First-principles data

At the SevenNet-l3i5 (machine-learned potential) level, Cd2TeSe [#26] shows a volume of the unit cell of 264.8 Å³ and a number of formula units Z of 2.

At the PBEsol level, Nb4SnC2S [#187] shows a unit cell volume of 115.8 Å³ and a number of atoms in the cell of 8.